## monoclinic C$_3$Ge$_2$Si$_3$ (Pm), Ga replacing Ge (site 2 of 2), 1 in 8
r2SCAN+SOC results
density of states within about 0.4 eV of the Fermi level: 0.119 states/eV per atom

## monoclinic Cd$_6$SeTe$_5$ (Cm)
bond-order (force field) results
transverse speed of sound in a polycrystal: 1.703 km/s
elastic Debye temperature: 177.0 K

## rhombohedral CaPd$_2$Zn (R$\bar{3}$m)
r2SCAN results
interband ε2 (3 eV): 6.7
interband ε2 (5 eV): 4.2

## trigonal Ba$_3$STe$_2$ (P$\bar{3}$m1), at 300 K
r2SCAN+rVV10 results
cubic forces at classical thermal displacements percent of harmonic: 20
four phonon percent of heat carrying phonons scattering: 10
tunnelling percent of conductivity: 3